1. tetragonal CrCoRh2 intermetallic (I4/mmm, tetragonal): r2SCAN volume 13.2 Å³/atom